First-principles data

DFT-r2SCAN gives Fe2Pt2Cu3 (space group C2/m) an elastic stiffness constant C44 of 98.0 GPa, an elastic stiffness constant C55 of 47.9 GPa, an elastic stiffness constant C66 of 84.7 GPa, an elastic stiffness constant C15 of -25.5 GPa, an elastic stiffness constant C25 of -12.2 GPa and an elastic stiffness constant C35 of 15.5 GPa.

DFT-r2SCAN gives Cs2CaF4 (space group I4/mmm) an elastic stiffness constant C11 of 78.5 GPa, an elastic stiffness constant C12 of 18.7 GPa, an elastic stiffness constant C13 of 20.4 GPa, an elastic stiffness constant C33 of 65.1 GPa, an elastic stiffness constant C44 of 9.6 GPa and an elastic stiffness constant C66 of 17.9 GPa.

DFT-r2SCAN gives Sc4ZrRu (space group P4/mmm) an elastic stiffness constant C11 of 161 GPa, an elastic stiffness constant C12 of 30.5 GPa, an elastic stiffness constant C13 of 50.9 GPa, an elastic stiffness constant C33 of 94.5 GPa, an elastic stiffness constant C44 of 42.8 GPa and an elastic stiffness constant C66 of 20.7 GPa.

r2SCAN+rVV10 gives Bi2S3 (space group C2/m) an elastic stiffness constant C11 of 103 GPa, an elastic stiffness constant C12 of 32.2 GPa, an elastic stiffness constant C13 of 32.2 GPa, an elastic stiffness constant C22 of 89.9 GPa, an elastic stiffness constant C23 of 37.9 GPa and an elastic stiffness constant C33 of 79.1 GPa.

DFT-r2SCAN predicts that ZrTiN2 (space group R-3m) has an elastic stiffness constant C11 of 471 GPa, an elastic stiffness constant C12 of 142 GPa, an elastic stiffness constant C13 of 186 GPa, an elastic stiffness constant C33 of 465 GPa, an elastic stiffness constant C44 of 195 GPa and an elastic stiffness constant C14 of 31.1 GPa.

DFT-r2SCAN gives Pd3AgSb (space group P2_1/m) an elastic stiffness constant C11 of 134 GPa, an elastic stiffness constant C12 of 123 GPa, an elastic stiffness constant C13 of 117 GPa, an elastic stiffness constant C22 of 217 GPa, an elastic stiffness constant C23 of 111 GPa and an elastic stiffness constant C33 of 211 GPa.

DFT-r2SCAN predicts that PrY3S6 (space group P2_1/m) has an elastic stiffness constant C44 of 37.9 GPa, an elastic stiffness constant C55 of 35.8 GPa, an elastic stiffness constant C66 of 25.5 GPa, an elastic stiffness constant C15 of 0.1 GPa, an elastic stiffness constant C25 of -1.2 GPa and an elastic stiffness constant C35 of -9.3 GPa.

DFT-r2SCAN predicts that ScRuPtGa (space group F-43m) has an elastic stiffness constant C11 of 295 GPa, an elastic stiffness constant C12 of 134 GPa and an elastic stiffness constant C44 of 96.7 GPa.

DFT-r2SCAN predicts that MgRu2O6 (space group P321) has an elastic stiffness constant C11 of 375 GPa, an elastic stiffness constant C12 of 145 GPa, an elastic stiffness constant C13 of 165 GPa, an elastic stiffness constant C33 of 286 GPa, an elastic stiffness constant C44 of 172 GPa and an elastic stiffness constant C14 of 1.7 GPa.

DFT-r2SCAN gives Ag2SF (space group Imma) an elastic stiffness constant C11 of 122 GPa, an elastic stiffness constant C13 of 71.7 GPa, an elastic stiffness constant C22 of 125 GPa, an elastic stiffness constant C23 of 60.2 GPa and an elastic stiffness constant C33 of 127 GPa.

r2SCAN+U gives xanthiosite (Ni3(AsO4)2) (space group P21/c) an elastic stiffness constant C11 of 223 GPa, an elastic stiffness constant C12 of 87.7 GPa, an elastic stiffness constant C13 of 88.2 GPa, an elastic stiffness constant C22 of 245 GPa, an elastic stiffness constant C23 of 90.8 GPa and an elastic stiffness constant C33 of 216 GPa.

r2SCAN+U+rVV10 gives Ni(SO4)2 (space group C2/m) an elastic stiffness constant C44 of 8.4 GPa, an elastic stiffness constant C55 of 18.0 GPa, an elastic stiffness constant C66 of 8.6 GPa, an elastic stiffness constant C15 of -2.0 GPa, an elastic stiffness constant C25 of -1.6 GPa and an elastic stiffness constant C35 of -10.6 GPa.

DFT-r2SCAN predicts that WRuPt4 (space group C2/m) has an elastic stiffness constant C44 of 125 GPa, an elastic stiffness constant C55 of 107 GPa, an elastic stiffness constant C66 of 150 GPa, an elastic stiffness constant C15 of 29.1 GPa, an elastic stiffness constant C25 of -25.3 GPa and an elastic stiffness constant C35 of -9.4 GPa.

r2SCAN+rVV10 predicts that calcium superoxide (space group P2/m) has an elastic stiffness constant C46 of -3.4 GPa.

DFT-r2SCAN predicts that Ir3PtCu2B3 (space group Amm2) has an elastic stiffness constant C44 of 73.4 GPa, an elastic stiffness constant C55 of 97.7 GPa and an elastic stiffness constant C66 of 97.2 GPa.

DFT-r2SCAN gives Pt3AuO6 (space group Cmmm) an elastic stiffness constant C11 of 346 GPa, an elastic stiffness constant C12 of 195 GPa, an elastic stiffness constant C13 of 139 GPa, an elastic stiffness constant C22 of 350 GPa, an elastic stiffness constant C23 of 182 GPa and an elastic stiffness constant C33 of 293 GPa.

DFT-r2SCAN gives Hg2Ge2AsP3 (space group C2) an elastic stiffness constant C11 of 120 GPa, an elastic stiffness constant C12 of 54.3 GPa, an elastic stiffness constant C13 of 36.7 GPa, an elastic stiffness constant C22 of 105 GPa, an elastic stiffness constant C23 of 52.9 GPa and an elastic stiffness constant C33 of 124 GPa.

r2SCAN+U predicts that sodium iron double molybdate (space group C2/c) has an elastic stiffness constant C44 of 24.5 GPa, an elastic stiffness constant C55 of 18.6 GPa, an elastic stiffness constant C66 of 24.0 GPa, an elastic stiffness constant C15 of -4.6 GPa, an elastic stiffness constant C25 of -8.4 GPa and an elastic stiffness constant C35 of -8.3 GPa.

DFT-r2SCAN gives Ba3CaRhO6 (space group R-3c) an elastic stiffness constant C11 of 165 GPa, an elastic stiffness constant C12 of 76.2 GPa, an elastic stiffness constant C13 of 59.8 GPa, an elastic stiffness constant C33 of 206 GPa, an elastic stiffness constant C44 of 49.9 GPa and an elastic stiffness constant C14 of 2.1 GPa.

r2SCAN+rVV10 predicts that C18H14CuN8 (space group P-1) has an elastic stiffness constant C11 of 14.2 GPa, an elastic stiffness constant C12 of 11.8 GPa, an elastic stiffness constant C13 of 7.7 GPa, an elastic stiffness constant C22 of 33.6 GPa, an elastic stiffness constant C23 of 9.2 GPa and an elastic stiffness constant C33 of 22.7 GPa.

DFT-r2SCAN predicts that La2AgSi2 (space group C2/m) has an elastic stiffness constant C46 of -4.8 GPa.

r2SCAN+rVV10 gives C10H24Cl4CuN4S2 (space group P-1) an elastic stiffness constant C44 of 14.3 GPa, an elastic stiffness constant C55 of 5.5 GPa, an elastic stiffness constant C66 of 6.3 GPa, an elastic stiffness constant C14 of 3.0 GPa, an elastic stiffness constant C15 of 4.7 GPa and an elastic stiffness constant C16 of 3.1 GPa.

DFT-r2SCAN predicts that Sc3Ru3Ge2Si (space group P-62m) has an elastic stiffness constant C11 of 302 GPa, an elastic stiffness constant C12 of 108 GPa, an elastic stiffness constant C13 of 107 GPa, an elastic stiffness constant C33 of 226 GPa and an elastic stiffness constant C44 of 119 GPa.

DFT-r2SCAN predicts that green phase BaTm2CuO5 has an elastic stiffness constant C44 of 64.5 GPa, an elastic stiffness constant C55 of 102 GPa and an elastic stiffness constant C66 of 59.4 GPa.

DFT-r2SCAN predicts that Tb2Sn2O7 (space group Fd-3m) has an elastic stiffness constant C11 of 335 GPa, an elastic stiffness constant C12 of 116 GPa and an elastic stiffness constant C44 of 98.8 GPa.

DFT-r2SCAN gives CaYAg4 (space group Cmmm) an elastic stiffness constant C44 of 28.8 GPa, an elastic stiffness constant C55 of 13.6 GPa and an elastic stiffness constant C66 of 29.1 GPa.

DFT-r2SCAN gives Ta2O3(TeO3)2 (space group P2_1/c) an elastic stiffness constant C46 of 2.7 GPa.

r2SCAN+rVV10 predicts that C11H9ClN2 (space group P-1) has an elastic stiffness constant C24 of -1.0 GPa, an elastic stiffness constant C25 of 0.9 GPa, an elastic stiffness constant C26 of -3.1 GPa, an elastic stiffness constant C34 of -4.0 GPa, an elastic stiffness constant C35 of 0.2 GPa and an elastic stiffness constant C36 of 0.2 GPa.

r2SCAN+U and HSE06 predicts that CuCrV4O12 (space group C2) has an elastic stiffness constant C46 of -3.7 GPa.

DFT-r2SCAN predicts that Ba2ZnSn2 (space group C2/m) has an elastic stiffness constant C11 of 63.7 GPa, an elastic stiffness constant C12 of 22.2 GPa, an elastic stiffness constant C13 of 13.7 GPa, an elastic stiffness constant C22 of 62.3 GPa, an elastic stiffness constant C23 of 17.5 GPa and an elastic stiffness constant C33 of 75.9 GPa.

DFT-r2SCAN gives MnPd2Pt (space group P4/mmm) an elastic stiffness constant C11 of 232 GPa, an elastic stiffness constant C12 of 144 GPa, an elastic stiffness constant C13 of 160 GPa, an elastic stiffness constant C33 of 233 GPa, an elastic stiffness constant C44 of 91.6 GPa and an elastic stiffness constant C66 of 82.2 GPa.

r2SCAN+rVV10 gives C10H7Br3N2O (space group P-1) an elastic stiffness constant C44 of 6.7 GPa, an elastic stiffness constant C55 of 8.0 GPa, an elastic stiffness constant C66 of 3.7 GPa, an elastic stiffness constant C14 of 1.7 GPa, an elastic stiffness constant C15 of 2.3 GPa and an elastic stiffness constant C16 of 0.5 GPa.